formula & symmetry & functional & mean Bader effective charge Q$_{B}$ of Pd [e] & mean Bader effective charge Q$_{B}$ of V [e] & mean Bader effective charge Q$_{B}$ of Te [e] \\
\hline
monoclinic Pd$_{3}$Te$_{8}$V & No. 12 & r2SCAN+rVV10 & -0.15 & 1.10 & -0.08 \\